CsAu$_{3}$TiS$_{4}$ in P$\bar{4}$3m, no. 215 / r2SCAN+rVV10 / volume of the conventional unit cell: 236.8 Å³ / number of atoms in the cell: 9
NaCl-type LaTe / vdW-DF3-opt2 / unit-cell volume (Z = 4): 266.4 Å³
KNaMoO$_{4}$ in P3m1, no. 156 / hybrid DFT (HSE06) / volume of the unit cell (Z = 2): 237.2 Å³ / volume per atom: 16.94 Å³
Ca2Y2O5 in Cmcm / PBE0 / volume of the unit cell (36 atoms): 508.3 Å³ / volume per atom: 14.12 Å³
Sc$_{3}$Ta$_{3}$Al$_{2}$N$_{2}$ in Amm2, no. 38 / DFT (PBEsol) / volume of the conventional unit cell: 307.2 Å³ / number of formula units Z: 2
ordered Sc$_{2}$HfAl$_{0.5}$In$_{0.5}$C in I4/mmm, no. 139 / hybrid DFT (HSE06) / unit cell volume: 363.0 Å³ / number of atoms in the cell: 20
VF$_{4}$ in I4/mmm, no. 139 / r2SCAN+U+rVV10 / cell volume V (10 atoms): 117.1 Å³
Rh$_{4}$Pd$_{3}$ in R$\bar{3}$m, no. 166 / DFT (PBEsol) / cell volume (hexagonal axes): 292.7 Å³ / number of atoms in the cell: 21
ZrGeO$_{4}$ in Pmn2$_{1}$, no. 31 / rigid-ion Morse (force field) / volume of the conventional unit cell: 133.0 Å³ / number of formula units Z: 2
CsNaO in P4/nmm / DFT (PBEsol) / unit-cell volume: 126.6 Å³ / number of formula units Z: 2
CuV$_{2}$O$_{6}$ in P$\bar{1}$, no. 2 / hybrid DFT (HSE06) / unit cell volume (9 atoms): 118.3 Å³
VMnZn in I4mm, no. 107 / optB88-vdW / volume of the unit cell (Z = 2): 76.29 Å³
LiTaTe$_{2}$ in P6$_{3}$/mmc, no. 194 / SevenNet-0 (machine-learned potential) / unit cell volume: 185.8 Å³ / number of atoms in the cell: 8 / volume per atom: 23.23 Å³
Na$_{4}$ZnPCl$_{3}$ in P6$_{3}$/mmc, no. 194 / DFT (r2SCAN) / cell volume (18 atoms): 386.6 Å³ / volume per atom: 21.48 Å³
Cu$_{3}$SiTe in Cmcm, no. 63 / r2SCAN+rVV10 / cell volume V: 318.2 Å³ / number of atoms in the cell: 20
Li2WO4 in R-3 / B3LYP / conventional cell volume (hexagonal axes, Z = 18): 1754 Å³ / volume per atom: 13.92 Å³